| Compound | Space group | Theory | Result |
|---|---|---|---|
| WNiAl2 | Fm-3m | DFT (PBE) | volume of the unit cell (16 atoms) 222.9 Å³ |
| potassium metasilicate | P2_1/c, #14 | revPBE+D3 | volume of the unit cell (Z = 12) 1218 Å³ |
| GdYPt | Pnma, #62 | r2SCAN meta-GGA | volume of the unit cell (12 atoms) 305.2 Å³; volume per atom 25.43 Å³ |
| TaPt3 | P6_3/mmc, #194 | r2SCAN meta-GGA | volume of the unit cell 124.8 Å³; number of atoms in the cell 8; volume per atom 15.60 Å³ |
| Cs2SnBrCl3I2 | Fmm2, #42 | DFT (PBEsol) | volume of the unit cell 1292 Å³; number of formula units Z 4; volume per atom 35.88 Å³ |
| ferrous aluminate | Fd-3m, #227 | RPBE | volume of the unit cell 567.8 Å³; number of atoms in the cell 56 |
| Sn5Se4Te | I4/mmm | PET-MAD-S 1.6 (machine-learned potential) | volume of the unit cell 569.4 Å³; number of atoms in the cell 20; volume per atom 28.47 Å³ |
| Ga5BAs6 | Pm, #6 | DFT-LDA | volume of the unit cell 248.1 Å³; number of atoms in the cell 12 |
| NiCr3O6 | R-3, #148 | r2SCAN+U | volume of the unit cell (hexagonal axes) 578.4 Å³; number of formula units Z 6 |
| CsGe8H | P2_1/m, #11 | r2SCAN meta-GGA | volume of the unit cell 474.2 Å³; number of formula units Z 2 |
| Al3NP2 | Imm2 | MACE-MPA-0 (machine-learned potential) | volume of the unit cell 200.9 Å³; number of formula units Z 2 |
| CaY2I6 | P312, #149 | r2SCAN+rVV10 | volume of the unit cell 347.0 Å³; number of atoms in the cell 9; volume per atom 38.56 Å³ |
| C3H5NSe2 | P-1, #2 | r2SCAN+D3(BJ) | volume of the unit cell (22 atoms) 281.0 Å³ |
| SnSi3 | P3m1, #156 | DFT (PBEsol) | volume of the unit cell 93.01 Å³; number of formula units Z 1 |
| wurtz-stannite Li2CdSnS4 | - | r2SCAN+rVV10 | volume of the unit cell 359.2 Å³; number of atoms in the cell 16; volume per atom 22.45 Å³ |
| KB4N4 | P-6m2, #187 | r2SCAN+rVV10 | volume of the unit cell (9 atoms) 160.7 Å³ |
| Ba3SeO6 | R-3, #148 | r2SCAN meta-GGA | volume of the unit cell (hexagonal axes, 30 atoms) 475.2 Å³ |
| chalcopyrite CGSe | - | PET-OMat-S+D3(BJ) (machine-learned potential) | volume of the unit cell 347.4 Å³; number of atoms in the cell 16 |
| LuInV2O8 | I-4m2, #119 | B3LYP+SOC | volume of the unit cell 307.0 Å³; number of formula units Z 2 |
| theta-tantalum(III) nitride | P-6m2, #187 | PW91 | volume of the unit cell (2 atoms) 21.84 Å³ |
| SnGeSi6 | R3m, #160 | DFT (PBEsol) | volume of the unit cell (hexagonal axes) 527.0 Å³; number of formula units Z 3 |
| LiCa4Al3N6 | Im-3m, #229 | r2SCAN meta-GGA | volume of the unit cell 445.7 Å³; number of atoms in the cell 28 |
| Zr3Ti3Ga2P | P-62m, #189 | DFT (PBEsol) | volume of the unit cell (9 atoms) 156.1 Å³; volume per atom 17.35 Å³ |
| Zr8Co3Cu | C222, #21 | r2SCAN meta-GGA | volume of the unit cell (Z = 2) 446.4 Å³ |
| Ti2Ag | I4/mmm, #139 | vdW-DF2 | volume of the unit cell (6 atoms) 110.8 Å³; volume per atom 18.46 Å³ |
| TaVRu2 | P4/mmm, #123 | DFT (PBE) | volume of the unit cell 59.21 Å³; number of formula units Z 1; volume per atom 14.80 Å³ |
| K2Ba2AsP | P-4m2 | DFT (PBEsol) | volume of the unit cell 221.3 Å³; number of formula units Z 1 |
| BaPdO3 | P6_3mc, #186 | DFT (PBEsol) | volume of the unit cell 147.8 Å³; number of atoms in the cell 10; volume per atom 14.78 Å³ |
| CaMn2N2 | Imm2, #44 | r2SCAN meta-GGA | volume of the unit cell (10 atoms) 148.5 Å³ |
| ordered Mg0.375Cd0.25Zn0.375O | P3m1, #156 | MACE-MPA-0 (machine-learned potential) | volume of the unit cell 213.7 Å³; number of atoms in the cell 16; volume per atom 13.36 Å³ |
| LiFe3V2O8 | C2/m | r2SCAN+U | volume of the unit cell (28 atoms) 289.5 Å³ |
| GeSiON2 | Cm, #8 | r2SCAN meta-GGA | volume of the unit cell (20 atoms) 254.4 Å³ |